DFT results

With r2SCAN, we obtain for hexagonal LaYRh4In2 (P-6m2) a bulk modulus K of 111 GPa.